DFT results

formula & space group & functional & Sommerfeld coefficient [mJ/(mol K²)] \\
\hline
Sc₃CoGaAl₂SnGe & Ima2, No. 46 & PBEsol+DMFT & 8.262 \\